First-principles data

According to r2SCAN meta-GGA, Rh₇Y₃P₄ (#12) has a C44 of 75.4 GPa, a C55 of 80.4 GPa, a C66 of 103 GPa, a C15 of -12.7 GPa, a C25 of 10.7 GPa and a C35 of 20.3 GPa.